Calculated properties

r2SCAN predicts that Sb3Sc on amorphous HfO2 (remark: a learned potential made the glass) has a work function of the separated electrode of 3.354 eV and a work of separation W_sep without relaxation of 1.763 J/m^2.
r2SCAN predicts that crystalline TaVN2 on amorphous Al2O3 with 7 O/nm² between them (remark: a learned potential made the glass) has a work function of the separated electrode of 6.572 eV.
r2SCAN predicts that a crystalline Tc gate on HfO2 (remark: a learned potential made the glass) has a work function of the separated electrode of 4.674 eV and a work of separation W_sep without relaxation of 2.354 J/m^2.
r2SCAN gives a Zr3Mn gate on HfO2 (remark: a learned potential made the glass) a work function of the separated electrode of 3.36 eV and a work of separation W_sep without relaxation of 3.76 J/m^2.